Computed values

| Crystal | Space group | Case | Method | Remark | Result |
|---|---|---|---|---|---|
| tetragonal La₂Ni₃AlSn₄ | P4̄m2 | - | r2SCAN | - | states at the Fermi level 0.43 per eV per atom |
| Na6CrFeSi2C2O14 | Pm | +1.5% shear strain between [010] and [100] | MN12-SX | not the ground state | largest spin moment on one atom 4.305 μB |
| triclinic YAc₃Be₄O₁₀ | P1 | - | r2SCAN | - | static dielectric constant 22 |
| cubic Y₂MgSe₄ | Fd3̄m | V_Mg center | r²SCAN+rVV10 with HSE06 band edges | - | unpaired electrons (charge -1) 1; unpaired electrons (charge -2) 0.00 |